r2SCAN meta-GGA run on ordered Sc0.6In0.4N (#12) finished: volume of the unit cell = 237.6 Å³, number of atoms in the cell = 20, volume per atom = 11.88 Å³
GGA-PBEsol run on CdZnSnSe4 (I-4) finished: volume of the unit cell (14 atoms) = 369.8 Å³, volume per atom = 26.41 Å³
r2SCAN meta-GGA run on Pd2AuAl3 (#123) finished: volume of the unit cell (6 atoms) = 88.69 Å³
SOGGA run on Zr4N3 (#166) finished: volume of the unit cell (hexagonal axes) = 282.7 Å³, number of atoms in the cell = 21
GGA-PBEsol run on LaRh6In5 (#65) finished: volume of the unit cell = 410.9 Å³, number of atoms in the cell = 24
GGA-PBEsol run on FeCo5Al6 (#65) finished: volume of the unit cell = 270.2 Å³, number of atoms in the cell = 24
GGA-PBEsol run on Sc4GaN5 (#166) finished: volume of the unit cell (hexagonal axes) = 325.0 Å³, number of formula units Z = 3
r2SCAN meta-GGA run on CsAgCl2 (#15) finished: volume of the unit cell = 519.5 Å³, number of atoms in the cell = 16
EAM (force field) run on MgNi3Ag2 (#164) finished: volume of the unit cell = 92.07 Å³, number of atoms in the cell = 6
RPBE run on K3Ta2AsS11 (#9) (remark: it relaxed far from the starting structure) finished: volume of the unit cell (Z = 4) = 2153 Å³
GGA-PBEsol run on GaAlN2 (Cm) finished: volume of the unit cell = 261.9 Å³, number of formula units Z = 6
r2SCAN+U run on Sr3Co2O6 (#12) finished: volume of the unit cell (Z = 2) = 299.6 Å³
GGA-PBE run on Y(OH)F2 (Pna21) finished: volume of the unit cell (Z = 4) = 225.6 Å³, volume per atom = 11.28 Å³
HSE06 hybrid DFT run on Ni5GaAs (#123) finished: volume of the unit cell (7 atoms) = 83.05 Å³
HSE06 hybrid DFT run on Ga3In2Bi3Sb2 (#5) finished: volume of the unit cell (20 atoms) = 661.5 Å³, volume per atom = 33.08 Å³
SevenNet-0 (machine-learned potential) run on Hf6In5 (#194) finished: volume of the unit cell (22 atoms) = 502.0 Å³, volume per atom = 22.82 Å³
DFT-LDA run on CdAlInSeTe3 (#1) finished: volume of the unit cell = 212.9 Å³, number of atoms in the cell = 7
HSEsol run on Ti3Se3SCl4 (#1) finished: volume of the unit cell = 260.5 Å³, number of atoms in the cell = 11, volume per atom = 23.68 Å³
GGA-PBE run on stage-1 rubidium graphite finished: volume of the unit cell (72 atoms) = 969.4 Å³, volume per atom = 13.46 Å³
r2SCAN meta-GGA run on TlNbTeO6 (Ima2) finished: volume of the unit cell = 549.4 Å³, number of atoms in the cell = 36, volume per atom = 15.26 Å³
r2SCAN+rVV10 run on Ca2Rh3Bi5 (#36) finished: volume of the unit cell (Z = 4) = 942.4 Å³, volume per atom = 23.56 Å³
r2SCAN+SOC run on VMoGe4 (#12) finished: volume of the unit cell (Z = 2) = 177.2 Å³
r2SCAN+SOC run on In2Ga2N3Sb (#6) finished: volume of the unit cell (Z = 1) = 136.3 Å³
r2SCAN meta-GGA run on Ag3Bi (#221) finished: volume of the unit cell (4 atoms) = 81.76 Å³